Simulation summary

| Formula | Space group | Case | Functional | Remark | Result | experimental value |
|---|---|---|---|---|---|---|
| titanium tungsten phosphide (TiWP2) | P-6m2, #187 | - | r²SCAN | - | volume 14.8 Å³ per atom | - |
| nickel titanium oxide (NiTi2O5) | Cmcm, #63 | - | r²SCAN+U | - | s11(0 K) 4.18 1/TPa; s22(0 K) 5.01 1/TPa; s33(0 K) 4.44 1/TPa; s12(0 K) -1.91 1/TPa; s13(0 K) -1.01 1/TPa; s23(0 K) -1.10 1/TPa | - |
| K2CdBe2S4 | C2/m | - | r²SCAN | - | electron effective mass along [010] 0.64 mₑ; electron effective mass me* at 13° from c 3.1 mₑ; electron effective mass at 13° from the normal to the bc plane 7.5 mₑ | - |
| calcium gallium selenide (CaGa6Se10) | C2, #5 | - | r²SCAN+rVV10 shifted to the HSE06 gap | - | n(0) 2.50; ε∞ 6.26; refractive index at a wavelength of 589 nm 2.67; long-wavelength birefringence 0.033; birefringence (λ = 589 nm) 0.026; energy at which direct absorption first reaches 1 per micrometre 2.72 eV | - |
| ordered Ga0.5Al0.5Te | P-6m2, #187 | - | HSE06 with spin–orbit coupling | - | S_undoped(600 K) 71 μV K⁻¹ | - |
| wurtzite LiBr | - | - | r²SCAN | - | position of the strongest infrared absorption band 290 cm⁻¹; band strength A of the most intense IR absorption 318 km/mol; total IR intensity 484 km/mol; highest infrared-active longitudinal optical mode frequency 381 cm⁻¹ | LiBr (NaCl type, Fm-3m): zone-centre LO phonon 325 cm⁻¹ (infrared reflectivity oscillator fit) |
| CdIn30TcSe40S8 | P1 | - | r²SCAN+rVV10 | - | calculated density 5.87 g/cm³ | - |
| intermetallic V2Pt3Zn | P4/mmm, #123 | - | PET-OMat-S (machine-learned potential) | - | elastic modulus C44 101.2 GPa; Poisson's ratio νH in the Hill approximation 0.293; polycrystalline longitudinal sound velocity 4.825 km/s; transverse acoustic velocity vT in polycrystalline form 2.611 km/s; Debye temperature ΘD from the average sound velocity 356.4 K | - |
| barium lutetium neptunium oxide (Ba2LuNpO6) | Fm-3m, #225 | - | r²SCAN+U | - | magnitude of CQ(Lu) 102 MHz; highest zero-field quadrupole resonance frequency of the Lu nuclei 21.8 MHz; electric field gradient (EFG) Vzz at oxygen nuclei 0.69 ×10²¹ V/m²; EFG asymmetry (O) 0.64; magnitude of CQ(O) 0.426 MHz; highest zero-field quadrupole resonance frequency of the O nuclei 0.120 MHz | - |
| potassium platinum sulfide (KPt2S3) | R-3m, #166 | sulfur vacancy | DD-RSH-CAM | - | (1+/2+) thermodynamic transition level below the conduction band edge 2.42 eV; (0/1+) thermodynamic transition level above the valence band edge 0.52 eV; donor ionization energy (0/1+) 1.98 eV; acceptor ionization energy (1-/0) 2.08 eV; (1-/0) thermodynamic transition level below the conduction band edge 0.42 eV | - |
| Al2 As2 Bi3 In3 | Imm2, #44 | - | r²SCAN | metallic, and in good metals electrons carry most of the heat; the lattice part leaves out scattering by electrons, so may be too high | lowest q = 0 optical phonon frequency ν_opt (minus sign if imaginary) 26.37 cm⁻¹; mean κ_lat (T = 300 K) 5.306 W m-1 K-1; isotropic average of the lattice thermal conductivity tensor at 300 K in the absence of isotopic disorder 5.308 W m-1 K-1 | - |
| C14 YOs2 | - | - | r²SCAN | - | density of states at the Fermi level 1.00 per eV per atom | - |
| K2I3Cl | P-1 | - | GGA-PBEsol | - | volume 43.6 Å³ per atom | - |
| hafnium platinum gallium antimonide (Hf2Pt2GaSb) | I-42d, #122 | - | r²SCAN | - | bulk/shear modulus ratio 2.27; longitudinal elastic wave velocity (vl) 4.37 km/s; shear wave velocity 2.30 km/s; average acoustic velocity 2.57 km/s; Debye temperature (ΘD) 280 K; minimum lattice thermal conductivity 0.67 W m-1 K-1 | - |
| yttrium iron rhodium germanide (YFeRhGe2) | I-4m2, #119 | - | r²SCAN | - | yttrium 4d density of states at the Fermi energy per eV per yttrium atom 0.29; iron 3d density of states at the Fermi energy per eV per iron atom 0.69; rhodium 4d density of states at the Fermi energy per eV per rhodium atom 0.42; germanium 4s density of states at the Fermi energy per eV per germanium atom 0.016; germanium 4p density of states at the Fermi energy per eV per germanium atom 0.13 | - |
| CaMn(PO4)2 | C2/m | - | r²SCAN+U and HSE06 | - | position of the strongest infrared absorption band 884 cm⁻¹; band strength A of the most intense IR absorption 3647 km/mol; total IR intensity 12646 km/mol; highest infrared-active longitudinal optical mode frequency 1205 cm⁻¹ | - |
| m-LaNbO4 | - | +1.6% uniaxial strain along [001] | GGA-PBEsol | - | lowest q = 0 optical phonon frequency ν_opt (minus sign if imaginary) 105.0 cm⁻¹; average high-frequency dielectric constant 4.887; long-wavelength index of refraction (isotropic average) 2.211 | unstrained LaNbO4 (fergusonite, C2/c): refractive index 2.094 (single crystal, middle principal value) |
| sodium phosphide (NaP15) | P-1, #2 | - | r²SCAN with spin–orbit coupling | - | intrinsic conductivity normalised by the relaxation time τ at 900 K 0.00083 ×10¹⁸ per Ω m s | - |
| FeNb4V3Se20 | Pm | - | r²SCAN+rVV10 | - | electron occupation of the 3d subshell per iron atom 6.3; occupied Fe 3d band center relative to the Fermi level -3.57 eV; electron occupation of the 4d subshell per niobium atom 4.0; electron occupation of the 3d subshell per vanadium atom 3.8; occupied V 3d band center relative to the Fermi level -2.11 eV; electron occupation of the 4p subshell per selenium atom 4.3 | - |
| zinc tin fluoride (Zn2SnF6) | P-31m, #162 | - | r²SCAN | - | convex hull distance ΔE_hull 48 meV per atom; crystal binding energy relative to isolated atoms 3.76 eV atom⁻¹; calculated density 4.80 g/cm³; E_form (SOC) -2.476 eV atom⁻¹ | - |
| ordered Ga0.6Al0.4P0.4Sb0.6 | R3m, #160 | +6.75% shear strain between [11-20] and [1-100] | PET-OMat-S (machine-learned potential) | - | lowest q = 0 optical phonon frequency ν_opt (minus sign if imaginary) 33.11 cm⁻¹ | - |
| Cu2 Gd1 O2 Sc1 Te2 | P4mm, #99 | - | GGA-PBEsol | doubtful | hole effective mass mh* harmonically averaged over directions 0.437 mₑ | - |
| astrakhanite-type Na2Cd(SO4)2·4H2O | - | - | r²SCAN | - | ε∞ 2.31; ε_ionic 4.15; optical index n 1.52; Δn 0.009; sub-gap reflectivity R 0.043; clamped-ion polarisability 18.7 Å³ per formula unit | - |
| Bi1 Ga2 Sb1 | I-42d, #122 | - | PET-MAD-S 1.6 (machine-learned potential) | - | E_form -0.13 eV atom⁻¹ | - |